Within r²SCAN, Sr12Zn5In [Immm] is found to have a minimum Zn–Zn interatomic distance of 2.54 angstrom, a shortest Sr–Zn distance of 3.31 angstrom and a shortest Sr–In distance of 3.61 angstrom.
Within HSE06 with spin-orbit coupling, SrBi2O6 [P-31m] is found to have a minimum direct gap minus fundamental gap from HSE06 with spin-orbit coupling of 0.13 eV and a HSE06 band gap reduction due to spin-orbit coupling of -0.04 eV.
nickel titanate [R3c] was studied in r2SCAN+U, where its calculated E_g (nonpolar reference) equals 2.67 eV.
Within r²SCAN, Sr2AlRhO6 [Fm-3m] is found to have an interband ε_2 at 3 eV of 0.75 and an interband ε_2 at 5 eV of 3.1.
Within r²SCAN, Sc3GaO [P63/mmc] is found to have a real part of the dielectric function at 633 nm of 1.3 and an imaginary part of the dielectric function at 633 nm of 13.
Within r2SCAN+rVV10 with HSE06 band edges, C on As's site in SrCaMgSbAs [Cmc21] (in the growth that favours it most) is found to have a defect formation energy at the valence band maximum (q = 0) of 2.58 eV and a defect formation energy at the valence band maximum (q = -1) of 3.10 eV.
BaMg2Ag4Al [R-3m] was studied in r²SCAN, where its average Bader volume per Ba atom equals 31.6 Å³, its average Bader volume per Mg atom equals 8.2 Å³, its average Bader volume per Ag atom equals 30.6 Å³ and its average Bader volume per Al atom equals 12.5 Å³.
Within PBEsol, Pd8Ga6SnGe [R3] (+0.5% biaxial strain in the (0001) plane) is found to have a near-Fermi-level density of states (DOS, window half-width ≈ 0.4 eV) of 0.216 states/eV per atom, an E(ε) − E(0) of 0.461 meV/atom and an average in-plane stress (σ_xx + σ_yy)/2 (tensile > 0) of 1.076 GPa.
WMoS4 [P-6m2] was studied in r2SCAN+rVV10 shifted to the HSE06 gap, where its calculated blueshift of the absorption onset from the bandgap equals 0.76 eV, its photon energy hν at the 10 per micron onset of direct absorption equals 2.29 eV, its α_dir(589 nm) equals 0.58 per μm and its η_max of an ideal 0.5 μm thick solar cell (direct transitions only) equals 13.1 %.
magnesium thiogallate [R3m] was studied in MS1 (remark: doubtful), where its m_h* (harmonic average over directions) equals 0.898 m_e.
Within r2SCAN+rVV10 with HSE06 band edges, interstitial Zn in ZnTe [F-43m] is found to have a zero-phonon line for hole capture in charge state 0 of 1.19 eV, a reorganisation energy λ for hole capture by a centre of charge 0 of 0.18 eV, a ⟨ħω⟩ (h⁺ capture, initial q = 0) of 19 meV, a Huang–Rhys factor (lower bound) for hole capture in the 0 charge state of 9.4, a classical nonradiative hole-trapping barrier (defect charge 0 before capture) of 1.43 eV and a peak photon energy emitted if hole capture by the 0 charge state is radiative of 1.01 eV.
Within r2SCAN+rVV10 with HSE06 band edges, the ML BiOI/IrO2(110) interface (remark: the sheet didn't stay whole; this method failed a lab check: a barrier's change between two contacts, against spectra) is found to have an E_F − E_v at the interface of 2.027 eV.
CuIr3 [Cmmm] was studied in HSE06, where its lowest zone-center optical phonon frequency (negative if imaginary) equals 28.48 cm-1.
braggite PdPt3S4 was studied in r²SCAN, where its V/N equals 17.2 Å³/atom.
Within r²SCAN, a nearest-neighbor Mg(Si)–N(C) pair in 4H-silicon carbide is found to have a lowest energy found at a separation of 3.61 Å relative to the nearest-neighbor pair (charge state -1) of 1.24 eV.
Within r²SCAN, the point defect Sb(Hg) in Li2HgBr4 [P-42m] (1 out of 4) is found to have a total magnetic moment per cell of 1 μB and a maximum local spin moment of 0.447 μB.
K2Li2PtO4 [C2/m] was studied in HSE06, where its lowest zone-center optical phonon frequency (negative if imaginary) equals 85.76 cm-1.
Within PBEsol, Sr2AuN [R-3m] (remark: without LO-TO splitting) is found to have a highest-frequency Γ mode without LO–TO splitting of 365 cm-1.
Within PBEsol, with the gap widened to HSE06's, ZnBeSe2 [I-42d] is found to have an optical dielectric constant ε_∞ with the gap opened to match HSE06 of 5.8 and a static dielectric constant with the band gap corrected to the HSE06 value of 8.4.
Mn7Fe [Fm-3m] was studied in r²SCAN, where its shear modulus G equals 70 GPa.
Within r2SCAN+rVV10, a LuMg(100)/FeCo(110) stack is found to have a work of separation (WoS) of 3.33 J/m^2, a shortest interatomic distance across the interface of 2.51 angstrom and a junction contact potential of -1.78 eV.
Sr10O(PO4)6 [P3] was studied in r²SCAN, where its ΔH_f equals -3.14 eV per atom.
Within r2SCAN with spin–orbit coupling, p-type carriers in FeRuP4 [P2/m] (remark: The undoped crystal's own electrons and holes change the coefficient by 10 μV/K or more up to 10¹⁹ per cm³ at 600 K and up to 10²⁰ at 900 K, and the second set's often at heavier doping and lower temperature too. Those values hang on the gap, and on giving electrons and holes the same relaxation time. r2SCAN usually makes a gap too narrow. HSE06 gives these bands a gap of 1.11 eV) is found to have a Seebeck coefficient S at T = 900 K and doping concentration 1e+18 cm⁻³ of 70 μV/K, a Seebeck coefficient S at T = 900 K and doping concentration 1e+19 cm⁻³ of 136 μV/K, a Seebeck coefficient S at T = 900 K and doping concentration 1e+20 cm⁻³ of 332 μV/K and a Seebeck coefficient S at T = 900 K and doping concentration 1e+21 cm⁻³ of 194 μV/K.
Electrons in Sr3Sc2O6 [I4/mmm] was studied in r2SCAN with spin–orbit coupling, where its Seebeck coefficient S at T = 600 K and doping concentration 1e+18 cm⁻³ equals -624 μV/K, its Seebeck coefficient S at T = 600 K and doping concentration 1e+19 cm⁻³ equals -426 μV/K, its Seebeck coefficient S at T = 600 K and doping concentration 1e+20 cm⁻³ equals -228 μV/K and its Seebeck coefficient S at T = 600 K and doping concentration 1e+21 cm⁻³ equals -53 μV/K.